DFT results

[DFT-PBE] rock-salt ScS (Fm-3m), at 7.5 GPa: density of states N(E) averaged over approximately E_F ± 0.2 eV = 0.467 states/eV per atom, average Fermi velocity = 7.947 10⁵ m/s
[DFT (r2SCAN)] Rb2Pt4AgTl3 (P-4m2, No. 115): shear elastic modulus = 19 GPa, Young's modulus (Y) = 52 GPa
[DFT (r2SCAN)] Ti3ZnAl (Cmmm, No. 65): ΔH_f = -0.30 eV/atom
[an optimally tuned hybrid (PBE-based)] Mg4ScPS4 (Cmmm, No. 65): calculated E_g^dir − E_g (optimally tuned hybrid) = 0.00 eV, tuned short-range Fock exchange fraction α = 21.6 %, spread of the Wannier function used for tuning = 3.00 Å²